DFT results

- calcium sulfite [P21/c, monoclinic]: r2SCAN shifted to the HSE06 gap onset of direct absorption at 1 per μm 6.56 eV, calculated onset above band gap 0.11 eV, onset of direct absorption at 10 per μm 6.59 eV, direct absorption at 589 nm 0.00 per μm, efficiency of an ideal solar cell 0.5 μm thick by direct absorption 0.0 %
- monocalcium phosphate [P-1, triclinic]: r2SCAN shifted to the HSE06 gap onset of direct absorption at 1 per μm 8.36 eV, calculated onset above band gap 0.64 eV, onset of direct absorption at 10 per μm 9.27 eV, direct absorption at 589 nm 0.00 per μm, efficiency of an ideal solar cell 0.5 μm thick by direct absorption 0.0 %
- FeNaCl3 [P21/m, monoclinic]: r2SCAN+U+rVV10 shifted to the HSE06 gap onset of direct absorption at 1 per μm 4.11 eV, calculated onset above band gap 0.35 eV, onset of direct absorption at 10 per μm 5.17 eV, direct absorption at 589 nm 0.00 per μm, efficiency of an ideal solar cell 0.5 μm thick by direct absorption 0.2 %
- C15H21NO3 [P21, monoclinic]: r2SCAN+rVV10 shifted to the HSE06 gap onset of direct absorption at 1 per μm 4.24 eV, calculated onset above band gap 0.00 eV, onset of direct absorption at 10 per μm 4.28 eV, direct absorption at 589 nm 0.00 per μm, efficiency of an ideal solar cell 0.5 μm thick by direct absorption 0.0 %
- strontium bromide [P4/n, tetragonal]: r2SCAN+rVV10 shifted to the HSE06 gap onset of direct absorption at 1 per μm 5.74 eV, calculated onset above band gap 0.17 eV, onset of direct absorption at 10 per μm 6.28 eV, direct absorption at 589 nm 0.00 per μm, efficiency of an ideal solar cell 0.5 μm thick by direct absorption 0.0 %
- SrTlI3 [Cmcm, orthorhombic]: r2SCAN shifted to the HSE06 gap + SOC onset of direct absorption at 1 per μm 3.81 eV, calculated onset above band gap 0.13 eV, onset of direct absorption at 10 per μm 4.03 eV, direct absorption at 589 nm 0.00 per μm, efficiency of an ideal solar cell 0.5 μm thick by direct absorption 0.2 %
- PaCa2Li3Se6 [C2/m, monoclinic]: r2SCAN shifted to the HSE06 gap onset of direct absorption at 1 per μm 2.96 eV, calculated onset above band gap 0.13 eV, onset of direct absorption at 10 per μm 3.28 eV, direct absorption at 589 nm 0.00 per μm, efficiency of an ideal solar cell 0.5 μm thick by direct absorption 4.7 %
- VCsI3 [P63/mmc, hexagonal]: r2SCAN+U+rVV10 shifted to the HSE06 gap onset of direct absorption at 1 per μm 3.89 eV, calculated onset above band gap 0.21 eV, onset of direct absorption at 10 per μm 4.73 eV, direct absorption at 589 nm 0.00 per μm, efficiency of an ideal solar cell 0.5 μm thick by direct absorption 0.2 %
- TaBi2O5F [Pca21, orthorhombic]: r2SCAN shifted to the HSE06 gap + SOC onset of direct absorption at 1 per μm 4.11 eV, calculated onset above band gap 0.72 eV, onset of direct absorption at 10 per μm 4.72 eV, direct absorption at 589 nm 0.00 per μm, efficiency of an ideal solar cell 0.5 μm thick by direct absorption 0.1 %
- C9H6O8Pb2 [P-1, triclinic]: r2SCAN+rVV10 shifted to the HSE06 gap onset of direct absorption at 1 per μm 4.20 eV, calculated onset above band gap 0.05 eV, onset of direct absorption at 10 per μm 4.45 eV, direct absorption at 589 nm 0.00 per μm, efficiency of an ideal solar cell 0.5 μm thick by direct absorption 0.0 %
- Na4BeN6H12 [Fdd2, orthorhombic]: r2SCAN shifted to the HSE06 gap onset of direct absorption at 1 per μm 3.77 eV, calculated onset above band gap 0.10 eV, onset of direct absorption at 10 per μm 5.41 eV, direct absorption at 589 nm 0.00 per μm, efficiency of an ideal solar cell 0.5 μm thick by direct absorption 0.4 %
- ReNaRbH9 [Pnma, orthorhombic]: r2SCAN shifted to the HSE06 gap onset of direct absorption at 1 per μm 6.69 eV, calculated onset above band gap 0.07 eV, onset of direct absorption at 10 per μm 6.87 eV, direct absorption at 589 nm 0.00 per μm, efficiency of an ideal solar cell 0.5 μm thick by direct absorption 0.0 %
- PaBiNa2O6 [R3, rhombohedral]: r2SCAN shifted to the HSE06 gap onset of direct absorption at 1 per μm 3.61 eV, calculated onset above band gap 0.46 eV, onset of direct absorption at 10 per μm 3.67 eV, direct absorption at 589 nm 0.00 per μm, efficiency of an ideal solar cell 0.5 μm thick by direct absorption 0.7 %
- V2CaO4 [P21/c, monoclinic]: r2SCAN+U shifted to the HSE06 gap onset of direct absorption at 1 per μm 2.82 eV, calculated onset above band gap 0.11 eV, onset of direct absorption at 10 per μm 3.04 eV, direct absorption at 589 nm 0.00 per μm, efficiency of an ideal solar cell 0.5 μm thick by direct absorption 6.5 %
- PaAgCaS4 [Imma, orthorhombic]: r2SCAN+rVV10 shifted to the HSE06 gap onset of direct absorption at 1 per μm 2.83 eV, calculated onset above band gap 0.10 eV, onset of direct absorption at 10 per μm 3.03 eV, direct absorption at 589 nm 0.00 per μm, efficiency of an ideal solar cell 0.5 μm thick by direct absorption 6.5 %
- Mo2ZnCuO8 [P1, triclinic]: r2SCAN shifted to the HSE06 gap onset of direct absorption at 1 per μm 3.69 eV, calculated onset above band gap 0.04 eV, onset of direct absorption at 10 per μm 5.58 eV, direct absorption at 589 nm 0.00 per μm, efficiency of an ideal solar cell 0.5 μm thick by direct absorption 0.5 %
- Ba2(Se2O5)(SeO3) [P-1]: r2SCAN shifted to the HSE06 gap onset of direct absorption at 1 per μm 4.79 eV, calculated onset above band gap 0.07 eV, onset of direct absorption at 10 per μm 5.11 eV, direct absorption at 589 nm 0.00 per μm, efficiency of an ideal solar cell 0.5 μm thick by direct absorption 0.0 %
- Am(HF)(BF4)2F [P21/m]: r2SCAN shifted to the HSE06 gap onset of direct absorption at 1 per μm 3.50 eV, calculated onset above band gap 0.00 eV, onset of direct absorption at 10 per μm 3.77 eV, direct absorption at 589 nm 0.00 per μm, efficiency of an ideal solar cell 0.5 μm thick by direct absorption 1.0 %
- C26H22Br2N2O2 [P-1]: r2SCAN+rVV10 shifted to the HSE06 gap onset of direct absorption at 1 per μm 2.84 eV, calculated onset above band gap 0.06 eV, onset of direct absorption at 10 per μm 3.34 eV, direct absorption at 589 nm 0.00 per μm, efficiency of an ideal solar cell 0.5 μm thick by direct absorption 6.1 %
- MnAl2TiO6 [R3]: r2SCAN+U shifted to the HSE06 gap onset of direct absorption at 1 per μm 3.50 eV, calculated onset above band gap 0.01 eV, onset of direct absorption at 10 per μm 3.60 eV, direct absorption at 589 nm 0.00 per μm, efficiency of an ideal solar cell 0.5 μm thick by direct absorption 1.3 %
- MnLi4F7 [P-1, triclinic]: r2SCAN+U shifted to the HSE06 gap onset of direct absorption at 1 per μm 5.48 eV, calculated onset above band gap 1.72 eV, onset of direct absorption at 10 per μm 6.42 eV, direct absorption at 589 nm 0.00 per μm, efficiency of an ideal solar cell 0.5 μm thick by direct absorption 0.0 %
- H2S·2HF [P1, triclinic]: r2SCAN+rVV10 shifted to the HSE06 gap onset of direct absorption at 1 per μm 6.33 eV, calculated onset above band gap 0.05 eV, onset of direct absorption at 10 per μm 7.65 eV, direct absorption at 589 nm 0.00 per μm, efficiency of an ideal solar cell 0.5 μm thick by direct absorption 0.0 %
- C24H32Br2N4O6 [P-1]: r2SCAN+rVV10 shifted to the HSE06 gap onset of direct absorption at 1 per μm 4.22 eV, calculated onset above band gap 0.00 eV, onset of direct absorption at 10 per μm 4.30 eV, direct absorption at 589 nm 0.00 per μm, efficiency of an ideal solar cell 0.5 μm thick by direct absorption 0.0 %
- MgZn2BeO4 [I-42m]: r2SCAN shifted to the HSE06 gap onset of direct absorption at 1 per μm 4.00 eV, calculated onset above band gap 0.02 eV, onset of direct absorption at 10 per μm 4.81 eV, direct absorption at 589 nm 0.00 per μm, efficiency of an ideal solar cell 0.5 μm thick by direct absorption 0.0 %
- Mg2SbO6As [Cmcm, orthorhombic]: r2SCAN shifted to the HSE06 gap onset of direct absorption at 1 per μm 5.03 eV, calculated onset above band gap 0.64 eV, onset of direct absorption at 10 per μm 5.63 eV, direct absorption at 589 nm 0.00 per μm, efficiency of an ideal solar cell 0.5 μm thick by direct absorption 0.0 %
- BiGdI6 [C2, monoclinic]: r2SCAN+rVV10 shifted to the HSE06 gap onset of direct absorption at 1 per μm 3.71 eV, calculated onset above band gap 0.25 eV, onset of direct absorption at 10 per μm 4.24 eV, direct absorption at 589 nm 0.00 per μm, efficiency of an ideal solar cell 0.5 μm thick by direct absorption 0.5 %
- C6H16N2O6P2Pb [C2/c, monoclinic]: r2SCAN+rVV10 shifted to the HSE06 gap onset of direct absorption at 1 per μm 5.45 eV, calculated onset above band gap 0.33 eV, onset of direct absorption at 10 per μm 5.83 eV, direct absorption at 589 nm 0.00 per μm, efficiency of an ideal solar cell 0.5 μm thick by direct absorption 0.0 %
- LiKCs2Se2 [Ibam, orthorhombic]: r2SCAN+rVV10 shifted to the HSE06 gap onset of direct absorption at 1 per μm 3.32 eV, calculated onset above band gap 0.18 eV, onset of direct absorption at 10 per μm 3.85 eV, direct absorption at 589 nm 0.00 per μm, efficiency of an ideal solar cell 0.5 μm thick by direct absorption 2.0 %
- BiLa3O6 [R-3, rhombohedral]: r2SCAN shifted to the HSE06 gap + SOC onset of direct absorption at 1 per μm 3.62 eV, calculated onset above band gap 0.06 eV, onset of direct absorption at 10 per μm 3.95 eV, direct absorption at 589 nm 0.00 per μm, efficiency of an ideal solar cell 0.5 μm thick by direct absorption 0.8 %
- C14H8AgN5 [C2/c, monoclinic]: r2SCAN+rVV10 shifted to the HSE06 gap onset of direct absorption at 1 per μm 2.81 eV, calculated onset above band gap 0.10 eV, onset of direct absorption at 10 per μm 4.26 eV, direct absorption at 589 nm 0.00 per μm, efficiency of an ideal solar cell 0.5 μm thick by direct absorption 5.9 %
- C9H3BrOS2 [P-1, triclinic]: r2SCAN+rVV10 shifted to the HSE06 gap onset of direct absorption at 1 per μm 2.82 eV, calculated onset above band gap 0.10 eV, direct absorption at 589 nm 0.00 per μm, efficiency of an ideal solar cell 0.5 μm thick by direct absorption 6.8 %
- C12H24N3O12Tb [R3]: r2SCAN+rVV10 shifted to the HSE06 gap (remark: 4f levels left out) onset of direct absorption at 1 per μm 6.71 eV, calculated onset above band gap 0.08 eV, onset of direct absorption at 10 per μm 6.76 eV, direct absorption at 589 nm 0.00 per μm, efficiency of an ideal solar cell 0.5 μm thick by direct absorption 0.0 %